DFT results

CdHgZn₆TeSe₇ [Cm, #8] | MACE-MPA-0 (machine-learned potential) | unit-cell volume: 834.6 Å³ | number of formula units Z: 2
tetragonal MoO₂ | DFT-PBE | unit-cell volume: 69.66 Å³ | number of formula units Z: 2
BaScAuTe3 [P21/m] | PET-MAD-S 1.6 (machine-learned potential) | unit-cell volume (12 atoms): 377.0 Å³
RbRuF₆ [R-3m, #166] | DFT (r2SCAN) | unit-cell volume (hexagonal axes): 389.3 Å³ | number of formula units Z: 3